| compound | space group | case | method | remark | electron band mass [m_e] | observed |
|---|---|---|---|---|---|---|
| Ag2LiSbSe4 | I-42m, no. 121 | - | rMS-RPBEl | doubtful: the gap is so narrow that the bands may be inverted | 0.09 | - |
| 3R-molybdenum(IV) selenide | - | -2% uniaxial strain along [0001] | rev-vdW-DF2 | - | 0.59 | MoSe2 (P63/mmc): electron mass 0.8 m_e (monolayer) |